Simulation summary

SrHgO$_2$ (No. 166) (at 300 K) was studied in r2SCAN, where its median free path ℓ of the phonons that carry heat equals 76 nm, its median heat-carrier speed equals 2.1 km s⁻¹ and its median relaxation time τ of the heat carriers equals 38 ps.
columbite-type manganese tantalate (at 600 K) was studied in r2SCAN+U, where its median free path ℓ of the phonons that carry heat equals 16 nm, its median heat-carrier speed equals 2.5 km s⁻¹ and its median relaxation time τ of the heat carriers equals 5.4 ps.
gallium(III) telluride (No. 9) (at 300 K) was studied in r2SCAN+rVV10, where its median free path ℓ of the phonons that carry heat equals 67 nm, its median heat-carrier speed equals 1.7 km s⁻¹ and its median relaxation time τ of the heat carriers equals 37 ps.
Within r2SCAN, Rh2UO6 (P42/mnm) (at 600 K) is found to have a median free path ℓ of the phonons that carry heat of 33 nm, a median heat-carrier speed of 2.8 km s⁻¹ and a median relaxation time τ of the heat carriers of 9.7 ps.